Computed values

formula; space group; case; method; remark; result
a-Te0.67Ga0.19Ge0.14; -; -; r2SCAN+rVV10; "a learned potential made the glass; this method failed its lab check; its conductivities tend to be low"; Allen-Feldman thermal conductivity (600 K) 0.137 W/(m K)
HfRh5Zn4; P4/mmm; -; r²SCAN; -; resistivity times mean free path along worst axis 14.8 ×10⁻¹⁶ Ω m²
SrNbF7; P21/m; -; r²SCAN; -; "electron density of states mass 21 m_e; effective density of conduction states at 300 K 2.4e+21 per cm³; distance to the next conduction band 0.00 eV; hole mass 5.8 m_e; hole density of states mass 5.7 m_e; effective density of valence states at 300 K 3.4e+20 per cm³"
3R-Ta2CS2; -; -; r2SCAN+rVV10; -; states at the Fermi level 0.27 per eV per atom
ordered AuTe0.5S0.5; Cm; CB electrons; r2SCAN with spin–orbit coupling; The undoped crystal's own electrons and holes change the coefficient by 10 μV/K or more up to 10²⁰ per cm³ at 300 K, up to 10²⁰ at 600 K and up to 10²⁰ at 900 K, and the second set's often at heavier doping and lower temperature too. Those values hang on the overlap, and on giving electrons and holes the same relaxation time. r2SCAN can close a real gap. HSE06 gives these bands no gap; "Seebeck coefficient at 900 K (doping 1e+18 per cm³) -18 μV/K; Seebeck coefficient at 900 K (doping 1e+19 per cm³) -20 μV/K; Seebeck coefficient at 900 K (doping 1e+20 per cm³) -33 μV/K; Seebeck coefficient at 900 K (doping 1e+21 per cm³) -62 μV/K"
GaAl2P3; Immm; on the lattice of GaAl2As3; GGA-PBEsol; -; lowest optical phonon at the zone centre (negative if imaginary) 35.70 cm⁻¹
BaAg2CuV2O8; P-1; -; r²SCAN; -; "elastic constant (C11) 150 GPa; elastic constant (C12) 66.3 GPa; elastic constant (C13) 68.9 GPa; elastic constant (C22) 97.4 GPa; elastic constant (C23) 60.6 GPa; elastic constant (C33) 108 GPa"
Tl2Cu2SiTe4; Ibam; -; r2SCAN+rVV10; -; magnetic moment 0.00 μB per atom
Mo4Co3Ir3; P3m1; -; MACE-MPA-0 (machine-learned potential); -; volume 13.9 Å³ per atom
CoNiRh4Ga2; P4/mmm; -; r2SCAN with spin–orbit coupling; -; "magnetic anisotropy constant 0.17 MJ/m³; magnetic anisotropy energy 0.054 meV per magnetic atom; magnetic anisotropy field 0.74 T; magnetic hardness parameter 0.81; bound on the energy product 63 kJ/m³; spin magnetisation 0.56 T"
In4NPAs2; P-4m2; -; GGA-PBEsol; -; lowest optical phonon at the zone centre (negative if imaginary) 42.36 cm⁻¹
PdNi2Ga; P4/mmm; -; PET-OMat-S (machine-learned potential); -; formation energy -0.31 eV per atom